{"formula": "TiNb2Pt", "sg": "P42/mmc, No. 131", "xc": "r2SCAN", "interband part of Im ε(ω) at a photon energy of 3 eV": 14, "interband part of Im ε(ω) at a photon energy of 5 eV": 13}
{"formula": "Sc2RuAu", "sg": "P4/mmm", "xc": "r2SCAN", "interband part of Im ε(ω) at a photon energy of 0.5 eV": 35, "interband part of Im ε(ω) at a photon energy of 0.75 eV": 18, "interband part of Im ε(ω) at a photon energy of 1 eV": 20, "interband part of Im ε(ω) at a photon energy of 1.25 eV": 21, "interband part of Im ε(ω) at a photon energy of 1.5 eV": 17, "interband part of Im ε(ω) at a photon energy of 2 eV": 13}
{"formula": "CaCu5-type SrCu5", "xc": "r2SCAN", "interband part of Im ε(ω) at a photon energy of 0.5 eV": 75, "interband part of Im ε(ω) at a photon energy of 0.75 eV": 34, "interband part of Im ε(ω) at a photon energy of 1 eV": 25, "interband part of Im ε(ω) at a photon energy of 1.25 eV": 20, "interband part of Im ε(ω) at a photon energy of 1.5 eV": 13, "interband part of Im ε(ω) at a photon energy of 2 eV": 9.8}
{"formula": "ScAlSi", "sg": "Cmcm, No. 63", "xc": "r2SCAN", "interband part of Im ε(ω) at a photon energy of 3 eV": 19, "interband part of Im ε(ω) at a photon energy of 5 eV": 11}
{"formula": "Sc2AgGa", "sg": "Fm-3m", "xc": "r2SCAN", "interband part of Im ε(ω) at a photon energy of 3 eV": 11, "interband part of Im ε(ω) at a photon energy of 5 eV": 7.4}
{"formula": "CaLaPt2", "sg": "Amm2, No. 38", "xc": "r2SCAN", "interband part of Im ε(ω) at a photon energy of 3 eV": 15, "interband part of Im ε(ω) at a photon energy of 5 eV": 6.9}
{"formula": "LuRu3B2", "sg": "P6/mmm", "xc": "r2SCAN", "interband part of Im ε(ω) at a photon energy of 3 eV": 15, "interband part of Im ε(ω) at a photon energy of 5 eV": 8.6}
{"formula": "Nb4AuZnC2", "sg": "P-6m2, No. 187", "xc": "r2SCAN", "interband part of Im ε(ω) at a photon energy of 0.5 eV": 44, "interband part of Im ε(ω) at a photon energy of 0.75 eV": 46, "interband part of Im ε(ω) at a photon energy of 1 eV": 38, "interband part of Im ε(ω) at a photon energy of 1.25 eV": 35, "interband part of Im ε(ω) at a photon energy of 1.5 eV": 23, "interband part of Im ε(ω) at a photon energy of 2 eV": 21}
{"formula": "MgIn(BO3)2", "sg": "R-3, No. 148", "xc": "r2SCAN", "interband part of Im ε(ω) at a photon energy of 0.5 eV": 3.2, "interband part of Im ε(ω) at a photon energy of 0.75 eV": 3.8, "interband part of Im ε(ω) at a photon energy of 1 eV": 2.8, "interband part of Im ε(ω) at a photon energy of 1.25 eV": 1.3, "interband part of Im ε(ω) at a photon energy of 1.5 eV": 1.2, "interband part of Im ε(ω) at a photon energy of 2 eV": 1.2}
{"formula": "La2ScAgO", "sg": "P4/mmm, No. 123", "xc": "r2SCAN", "interband part of Im ε(ω) at a photon energy of 0.5 eV": 27, "interband part of Im ε(ω) at a photon energy of 0.75 eV": 25, "interband part of Im ε(ω) at a photon energy of 1 eV": 28, "interband part of Im ε(ω) at a photon energy of 1.25 eV": 22, "interband part of Im ε(ω) at a photon energy of 1.5 eV": 19, "interband part of Im ε(ω) at a photon energy of 2 eV": 20}
{"formula": "LaCuZn2Al", "sg": "Imm2, No. 44", "xc": "r2SCAN", "interband part of Im ε(ω) at a photon energy of 0.5 eV": 69, "interband part of Im ε(ω) at a photon energy of 0.75 eV": 57, "interband part of Im ε(ω) at a photon energy of 1 eV": 35, "interband part of Im ε(ω) at a photon energy of 1.25 eV": 20, "interband part of Im ε(ω) at a photon energy of 1.5 eV": 14, "interband part of Im ε(ω) at a photon energy of 2 eV": 16}
{"formula": "LaPt2GaAl", "sg": "P4/nmm, No. 129", "xc": "r2SCAN", "interband part of Im ε(ω) at a photon energy of 0.5 eV": 75, "interband part of Im ε(ω) at a photon energy of 0.75 eV": 59, "interband part of Im ε(ω) at a photon energy of 1 eV": 37, "interband part of Im ε(ω) at a photon energy of 1.25 eV": 24, "interband part of Im ε(ω) at a photon energy of 1.5 eV": 19, "interband part of Im ε(ω) at a photon energy of 2 eV": 12}
{"formula": "Mn3Co", "sg": "I4/mmm, No. 139", "xc": "r2SCAN", "interband part of Im ε(ω) at a photon energy of 3 eV": 20, "interband part of Im ε(ω) at a photon energy of 5 eV": 7.0}
{"formula": "MoFe2", "sg": "Fd-3m", "xc": "r2SCAN", "interband part of Im ε(ω) at a photon energy of 0.5 eV": 51, "interband part of Im ε(ω) at a photon energy of 0.75 eV": 48, "interband part of Im ε(ω) at a photon energy of 1 eV": 45, "interband part of Im ε(ω) at a photon energy of 1.25 eV": 35, "interband part of Im ε(ω) at a photon energy of 1.5 eV": 31, "interband part of Im ε(ω) at a photon energy of 2 eV": 38}
{"formula": "HfCuGa5", "sg": "P4/mmm, No. 123", "xc": "r2SCAN", "interband part of Im ε(ω) at a photon energy of 3 eV": 18, "interband part of Im ε(ω) at a photon energy of 5 eV": 8.6}
{"formula": "MgAg6In5", "sg": "C2/m", "xc": "r2SCAN", "interband part of Im ε(ω) at a photon energy of 0.5 eV": 145, "interband part of Im ε(ω) at a photon energy of 0.75 eV": 58, "interband part of Im ε(ω) at a photon energy of 1 eV": 32, "interband part of Im ε(ω) at a photon energy of 1.25 eV": 21, "interband part of Im ε(ω) at a photon energy of 1.5 eV": 18, "interband part of Im ε(ω) at a photon energy of 2 eV": 13}